Simulation summary

compound & space group & system & theory & remark & Sommerfeld parameter γ [mJ/(mol K²)] & lab value \\
\hline
Ti3InN & Pm-3m & -2.4% biaxial strain in the (111) plane & PBEsol+DMFT & - & 12.505 & - \\
Ni2AuSn & I4/mmm & - & PBEsol+DMFT & - & 6.384 & - \\
MoVSe$_{4}$ & #187 & - & PBEsol+DMFT & - & 15.090 & - \\
Ti$_{3}$Nb$_{3}$C$_{2}$As$_{2}$ & #8 & - & PBEsol+DMFT & - & 14.09 & - \\
B2 cobalt monosilicide (CoSi) & - & - & PBEsol+DMFT & - & 6.508 & CoSi (P213): Sommerfeld coefficient = 1.3 mJ/(mol K²) \\
Nd$_{2}$Co$_{2}$Al & #71 & external pressure of 5 GPa & PBEsol+DMFT & - & 10.395 & - \\
Ti$_{6}$CuSe$_{2}$ & #189 & - & PBEsol+DMFT & - & 14.589 & - \\
TiV$_{2}$N & #129 & - & PBEsol+DMFT & - & 8.648 & - \\
LaRu2SiAs & I4mm & - & PBEsol+DMFT & - & 4.980 & - \\
MgMoCl$_{6}$ & #148 & - & PBEsol+DMFT & - & 98.80 & - \\
IrRh$_{2}$Co$_{2}$Cu$_{3}$ & #69 & - & PBEsol+DMFT & - & 83.36 & - \\
RuB (ruthenium monoboride) & #71 & - & PBEsol+DMFT & - & 1.602 & - \\
VPt$_{2}$Al & #225 & in the VNi$_{2}$Al lattice & PBEsol+DMFT & - & 20.984 & - \\
Ni7Al & I4/mmm & - & PBEsol+DMFT & - & 81.52 & - \\
SrCoAl$_{2}$ & #63 & - & PBEsol+DMFT & - & 7.800 & - \\
BaRh$_{2}$GaAs & #107 & - & PBEsol+DMFT & - & 3.565 & - \\
CrIr$_{3}$ & #166 & - & PBEsol+DMFT & - & 17.776 & - \\
Ti$_{3}$Sn & - & (110) slab, ca. 10 Å thick, outermost tin exchanged for lead & PBEsol+DMFT & - & 24.392 & - \\
A15 vanadium-gallium (V3Ga) & - & +3% equibiaxial strain in (001) & PBEsol+DMFT & - & 19.764 & unstrained V3Ga (A15, Pm-3n): Sommerfeld coefficient = 96 mJ/(mol K²) \\
Ti$_{6}$AlInO$_{2}$ & #38 & - & PBEsol+DMFT & - & 17.54 & - \\
PtNi$_{2}$Co$_{3}$ & #123 & - & PBEsol+DMFT & - & 154.14 & - \\
Rh4PdPt3O8 & R-3m & - & PBEsol+DMFT & doubtful: differences from other cells or methods may come from unequal k-meshes, smearings or other settings & 7.10 & - \\
ordered VS₀.₅Se₀.₅Te & R3m, No. 160 & in the unit cell of Zr₂SSeTe₂ & PBEsol+DMFT & - & 24.921 & - \\
MoGeSi & #22 & - & PBEsol+DMFT & - & 1.551 & - \\